DFT results

DFT (r2SCAN) gives CuIn5S8 (copper indium sulfide) [C2, monoclinic] (300 K) a lattice thermal conductivity κL of an individual 100 nm crystallite along the a axis of 2.3 W m⁻¹ K⁻¹, a κL along b in a single 100 nm grain of 2.8 W m⁻¹ K⁻¹ and a phonon thermal conductivity in the c direction inside one 100 nm grain of 2.3 W m⁻¹ K⁻¹. hybrid DFT (HSE06) predicts that KCaAlTe3 (potassium calcium aluminum telluride) [Cmcm, orthorhombic] has a calculated direct gap Eg^dir of 1.98 eV, a calculated SOC-corrected band gap of 1.82 eV and a calculated smallest same-k valence-to-conduction gap with SOC of 1.82 eV. B3LYP predicts that orthorhombic BaBr2 [Pnma] has a calculated band-gap energy of 5.94 eV. DFT (r2SCAN) gives HfZr2Co2 [P4/mbm] a color coordinate L* of 81, a CIELAB a* of 0.00, a color parameter b* of 1 and a C* (CIELAB color) of 1. HSE06+BSE gives Ca3Sc2O6 (calcium scandium oxide) [I4/mmm, tetragonal] (fixed Ca3Al2O6 cell) an Eb (lowest direct exciton) of 0.689 eV and a n at 589 nm including e–h interaction of 2.010. HSE06+D3 gives HfSi [F-43m] a static εr of 23.8. DFT (r2SCAN) gives CuSe2 (copper selenide) [Pnnm, orthorhombic] a bulk modulus of 73 GPa. r2SCAN+rVV10 gives PdPoBr2 [P2_1/m, monoclinic] an effective hole mass parallel to b of 0.40 m_e, a m*h (13° off [101]) of 0.46 m_e and a [10−1] hole mass of 2.2 m_e.